According to PBEsol, Cd₂Zn₅S₅Se₂ (space group R3m, rhombohedral) has a cell volume (hexagonal axes, 42 atoms) of 909.4 Å³.